DFT results

At the HSE06 level, the (01-1) surface of BiTe2Br4 (P-1) (ending in 2 Br over TeBr2, from the bulk band edges) shows a surface IP of 7.09 eV.
At the r2SCAN + SOC level, tetragonal B₂Mn₅Sc₂Ta (P4/mbm) shows a spin-only magnetisation of 0.86 T.
At the rVV10 level, trigonal AlSnTe₃ (P-31m) shows a frequency of the lowest Γ-point optical mode (negative values denote imaginary frequencies) of 20.94 cm^-1.
According to PET-OMAD-S (machine-learned potential), LaInGaSn (Pmmm) has a frequency of the lowest Γ-point optical mode (negative values denote imaginary frequencies) of 40.11 cm^-1.